{"compound": "B0.967In0.033P", "space_group": "P63mc, hexagonal", "system": "random solid solution", "method": "HSE06", "E_c(M) − E_VBM [eV]": 1.85}